Calculated properties

compound, symmetry, case, functional, remark, result
triclinic Ca4ZrN4, #2, -, r²SCAN+rVV10, -, largest longitudinal-mode acousto-optic figure of merit 1.94 10⁻¹⁵ s³/kg; maximum n⁷p²/(ρv) for Brillouin scattering 100 10⁻⁹ m² s/kg; orientation-averaged dn/dp 1.76 10⁻³ per GPa; largest stress-optical coefficient 17.02 per TPa
monoclinic Mg(HSO4)2, #14, -, r²SCAN, -, shear modulus of elasticity 25.1 GPa; Young's modulus E 61.4 GPa; Poisson ratio (ν) 0.23; ρ_calc 2.48 g/cm³; incompressibility K 32.3 GPa; universal anisotropic index 0.95
rhombohedral YMg2Au2Zn2, #166, -, r²SCAN, -, atomic volume 20 Å^3/atom
orthorhombic Co2AuZn3, #65, -, r²SCAN, -, mean atomic spin moment of cobalt including its induced spin density 1.51 μ_B
MgVGaO4, Imma, "Mn substituting for V, 1 in 4", r²SCAN, -, lattice parameter a 5.922 Å; lattice constant b 5.870 Å; unit cell dimension c 8.282 Å; average distance from the impurity site to the 6 nearest atoms 2.038 Å; relative change in volume per atom 0.542 %
monoclinic BaAgAuSiTe4, #5, conduction-band electrons, HSE06 with spin–orbit coupling, -, maximum S²σ/τ at 900 K for abs(S) ≥ 100 μV/K 15 ×10¹⁰ W/(m K² s)
BiCo2BP2O10, P21/m, "(011) surface, ending in O over O, O and P, from the bulk band edges", r²SCAN+U, -, surface ionisation energy 8.5 eV
(20-1) monoclinic CuMg2O3 surface, #12, "O-terminated, with Mg beneath", r²SCAN, -, theoretical electronic band gap of the surface 0.65 eV
orthorhombic BaWO4, #63, -, r²SCAN, -, V_zz(Ba) 7.92 ×10²¹ V/m²; (V_xx − V_yy)/V_zz at the Ba site 0.06; magnitude of e²qQ/h at the Ba site 45.2 MHz; position of the highest-frequency peak in the barium NQR spectrum 22.6 MHz; V_zz(W) 30.6 ×10²¹ V/m²; (V_xx − V_yy)/V_zz at the W site 0.49
monoclinic MnSiO3, #14, -, GGA-PBE, -, polycrystalline shear modulus G 31.7 GPa; aggregate Young's modulus 79.4 GPa; ν_iso 0.254; C11 71.8 GPa; C12 19.4 GPa; C13 51.1 GPa
trigonal CaInVF6, #149, -, GGA-PBEsol, -, atomic volume 17 Å^3/atom
hexagonal Ta3AlC2, #194, -, GGA-PBEsol, -, shear modulus of elasticity 168 GPa; Young's modulus E 407 GPa
tetragonal CsK2OCl, #127, using the RbK2OCl cell parameters, GGA-PBEsol, -, softest optical mode frequency at q = 0 (negative if unstable) -27.76 1/cm
orthorhombic Y2Co5Si4, #69, -, r²SCAN, -, Y 4d PDOS at E_F (states/eV/Y atom) 0.52; Co 3d PDOS at E_F (states/eV/Co atom) 0.64; Si 3p PDOS at E_F (states/eV/Si atom) 0.26
Y5Sn3 on AlN(0001), -, -, r²SCAN, -, γ_int 1.33 J/m^2
orthorhombic MnSbO4, #65, -, r²SCAN+U+rVV10, -, convex hull distance ΔE_hull 0.0 meV atom⁻¹; ρ_calc 5.91 g/cm³; formation enthalpy with spin-orbit coupling -1.826 eV/atom
BaAsO3, Fm-3m, -, SCAN, doubtful: it includes the strain energy of another functional's geometry, heat of formation -2.1 eV/atom
orthorhombic Cs2CeS3, #63, -, r²SCAN+rVV10, -, effective electron mass in the c direction 27 m₀
tetragonal CdPaPuO6, #102, -, r²SCAN, -, nearest-neighbour bond length d(Pu–O) 2.13 Å; nearest-neighbour bond length d(Pa–O) 2.16 Å; nearest-neighbour bond length d(Cd–O) 2.29 Å
tetragonal LaMnNiSi2, #119, -, r²SCAN, -, V_zz(La) -0.21 ×10²¹ V/m²; (V_xx − V_yy)/V_zz at the La site 0.00; magnitude of e²qQ/h at the La site 1.07 MHz; position of the highest-frequency peak in the lanthanum NQR spectrum 0.229 MHz; V_zz(Mn) 0.15 ×10²¹ V/m²; (V_xx − V_yy)/V_zz at the Mn site 0.00
tetragonal Y5IrTe4, #139, -, r²SCAN+rVV10, -, unscreened plasma energy of the conduction electrons 3.21 eV; unscreened plasma energy (minimum over polarisation directions) 0.94 eV; energy of the lowest plasmon mode 15.35 eV; solar absorptance of an opaque sample 61 %; visible light transmission (VLT) through a 10 nm film 55 %; spectral width of the hyperbolic regime 0.27 eV
tetragonal Ni2AuZn, #123, "neutral Vac_Au center, supercell of 32 atoms", GGA-PBEsol, -, density of states within about 0.4 eV of the Fermi energy 1.092 states/eV per atom; spin polarization ratio near the Fermi energy -24.00 %; net spin magnetization integrated over the cell 3.641 μ_B; largest local magnetic moment (spin contribution) 0.237 μ_B
rhombohedral HgGa4As4Se, #160, Vac_Hg center, HSE, -, acceptor level (0/−) above E_v 0.02 eV; acceptor level (0/−) below E_c 0.96 eV; double acceptor level (−/2−) above E_v 0.10 eV; double acceptor level (−/2−) below E_c 0.89 eV
monoclinic Cr3Se2S2, #12, -, r²SCAN, -, free-carrier plasma frequency 1.57 eV; Fermi velocity v_F (rms) 3.02 ×10⁵ m/s; electrical resistivity times electron MFP 67.0 ×10⁻¹⁶ Ω m²; lowest free-carrier plasma energy 1.10 eV; maximum Drude plasma frequency 1.78 eV; resistivity scaling figure of merit ρλ for the best axis 54.1 ×10⁻¹⁶ Ω m²
CrMg2AuN, P4/mmm, -, PBEsol+DMFT, not the ground state, max. long-lived d moment (PM state) 3.537 μ_B; highest instantaneous on-site magnetic moment of the d electrons 3.736 μ_B
cubic LaAuZn2, #216, -, r²SCAN, -, free-carrier plasma frequency 4.24 eV; Fermi velocity v_F (rms) 5.81 ×10⁵ m/s; electrical resistivity times electron MFP 16.9 ×10⁻¹⁶ Ω m²
orthorhombic ZnPt2AuO6, #65, -, r²SCAN, -, perceptual lightness L* 60; a* value -4; CIELAB yellow-blue coordinate b* -5; chroma C* 7
calcium-ferrite-type CaGa2O4, -, -, HSE, -, theoretical energy band gap 5.1 eV
rhombohedral ordered SnS0.25Se0.25Te0.5, #160, +3.6% isotropic strain within the (11-20) plane, PET-OMat-S (machine-learned potential), "doubtful: the cells may differ in a second way, such as a distortion that only some of them made, so their differences needn't come from the stated change", softest optical mode frequency at q = 0 (negative if unstable) 26.75 1/cm
monoclinic CsV3O(PO4)(P2O7)2, #8, -, r²SCAN+U, -, density of states effective mass for electrons 3.1 m₀; electron effective density of states (Nc) at 300 K 1.4e+20 per cm³; separation between the lowest conduction band and the next one of the same spin 0.02 eV; E_CBM(opposite spin) − E_CBM 0.88 eV; hole mass 5.2 m₀; valence band DOS mass 4.2 m₀
rhombohedral Ru2PtNiAl4, #166, -, PET-OMat-S (machine-learned potential), -, C44 76.49 GPa; Poisson's ratio ν_H in the Hill approximation 0.298; v_L (polycrystal) 5.875 km/s; shear sound speed (polycrystalline) 3.153 km/s; θ_D from elastic constants 442.0 K
SrInP, Pnma, -, r²SCAN+rVV10, -, theoretical energy band gap 0.0 eV